With PBEsol, we obtain for La3AgAl3Ge2 in No. 189 a volume of the conventional unit cell of 202.8 Å³ and a number of formula units Z of 1.

Calculations on high-temperature GeSe2 with HSE06+D3 yield a volume of the conventional unit cell of 1330 Å³, a number of atoms in the cell of 48 and a volume per atom of 27.70 Å³.

Calculations on PtV2Si2 in No. 127 with PBEsol yield a volume of the conventional unit cell (Z = 2) of 132.3 Å³.

With rev-vdW-DF2, we obtain for Hf2ZrNbS8 in P3m1 a volume of the conventional unit cell of 256.5 Å³ and a number of atoms in the cell of 12.

Calculations on CuFeO2 in No. 110 with r2SCAN+U yield a volume of the conventional unit cell (96 atoms) of 1447 Å³.

Calculations on LiSrAsS3 in No. 14 with r2SCAN yield a volume of the conventional unit cell of 567.4 Å³ and a number of atoms in the cell of 24.

With MACE-MPA-0 (machine-learned potential), we obtain for NaZn4Bi2 in No. 166 a volume of the conventional unit cell (hexagonal axes, 21 atoms) of 518.1 Å³ and a volume per atom of 24.67 Å³.

With PBEsol, we obtain for Ti4GaIn in No. 187 a volume of the conventional unit cell of 100.6 Å³ and a number of formula units Z of 1.

With PBEsol, we obtain for LiNb3O8 in No. 14 a volume of the conventional unit cell of 546.5 Å³ and a number of formula units Z of 4.

Calculations on AgTaO3 in No. 167 with PET-OMat-S (machine-learned potential) yield a volume of the conventional unit cell (hexagonal axes) of 372.8 Å³ and a number of formula units Z of 6.

With PET-OMat-S (machine-learned potential), we obtain for MgZnSe2 in No. 156 a volume of the conventional unit cell of 101.2 Å³ and a number of formula units Z of 1.

With MACE-MPA-0 (machine-learned potential), we obtain for TiCu2Al4 in R-3m a volume of the conventional unit cell (hexagonal axes) of 314.8 Å³ and a number of atoms in the cell of 21.

Calculations on Al3B2Sb3As2 in No. 160 with r2SCAN yield a volume of the conventional unit cell (hexagonal axes) of 679.9 Å³ and a number of formula units Z of 3.

Calculations on Cu2Se in No. 14 with r2SCAN+rVV10 yield a volume of the conventional unit cell of 196.4 Å³ and a number of formula units Z of 4.

With MACE-MPA-0 (machine-learned potential), we obtain for 2H-CuAlO2 a volume of the conventional unit cell of 82.53 Å³ and a number of formula units Z of 2.

With PET-MAD-S 1.6 (machine-learned potential), we obtain for Sb3AsSe3 in No. 160 a volume of the conventional unit cell (hexagonal axes) of 718.6 Å³ and a number of formula units Z of 3.

Calculations on In6Se3S4 in No. 146 with r2SCAN yield a volume of the conventional unit cell (hexagonal axes) of 926.6 Å³ and a number of formula units Z of 3.

Calculations on cubic NiP2 in Pa-3 with PBEsol yield a volume of the conventional unit cell (12 atoms) of 157.2 Å³.

Calculations on FeSn2 in C2/m with r2SCAN yield a volume of the conventional unit cell (12 atoms) of 256.1 Å³.

With AM05, we obtain for Li2InSn in No. 225 a volume of the conventional unit cell of 304.7 Å³ and a number of formula units Z of 4.

With HSE06, we obtain for Ba2NiN2 in Fmmm a volume of the conventional unit cell of 430.2 Å³, a number of atoms in the cell of 20 and a volume per atom of 21.51 Å³.

Calculations on Pt4SSe4Te3 in No. 8 with PBE+D3(BJ) yield a volume of the conventional unit cell of 509.9 Å³, a number of formula units Z of 2 and a volume per atom of 21.25 Å³.

Calculations on Cs2NaCeCl6 in No. 225 with r2SCAN+rVV10 yield a volume of the conventional unit cell of 1274 Å³, a number of formula units Z of 4 and a volume per atom of 31.86 Å³.

Calculations on CuBeO2 in No. 131 with r2SCAN+U yield a volume of the conventional unit cell of 69.68 Å³ and a number of atoms in the cell of 8.